| Crystal | Space group | System | Functional | Remark | Surface energy σ [J/m2] |
|---|---|---|---|---|---|
| orthorhombic HfTa2C2 (0 1 0) surface | Immm | 8.6 Å slab | WC | doubtful: it includes the strain energy of another functional's geometry | 2.56 |
| hexagonal BaPt5 (0001) surface | P6/mmm | top layer half a layer of BaPt2, then 3 Pt | r²SCAN | - | 1.80 |
| ZnAlSbTe | R3m | (01-15) surface | r²SCAN | may be polar | 0.67 |
| Ti6ON | P-31c | (10-11) surface | r²SCAN | - | 2.43 |
| tetragonal LuNi4P2 (2 2 1) surface | P4_2/mnm | spin polarisation off | r²SCAN | - | 1.74 |
| tetragonal Sc7Sn3N2 (0 0 1) surface | I4/mmm | - | r²SCAN | - | 0.67 |
| trigonal La6Ir2Cu (10-12) surface | P-31m | - | GGA-PBEsol | - | 0.75 |
| orthorhombic LiYB (0 1 0) surface | Cmcm | - | r²SCAN | - | 0.60 |
| rhombohedral AcNi2Ge (0001) surface | R-3m | spin polarisation off | r²SCAN | - | 1.24 |
| chalcopyrite CaGeN2 (3 1 0) surface | - | - | r²SCAN | may be polar | 1.68 |
| sinhalite (MgAlBO4) | - | (2 1 1) surface plane | r²SCAN | - | 1.65 |
| Cu4Mn13Al11Te32 | P-4 | (001) surface | r²SCAN | - | 0.50 |